PBEsol gives Hf$_{3}$Mn$_{2}$Pd (P4/mmm, tetragonal) a volume of the unit cell of 96.23 Å³, a number of atoms in the cell of 6 and a volume per atom of 16.04 Å³. MACE-MPA-0 (machine-learned potential) predicts that YZr$_{2}$Au$_{4}$Zn (R-3m, rhombohedral) has a unit cell volume (hexagonal axes) of 513.4 Å³ and a number of formula units Z of 3.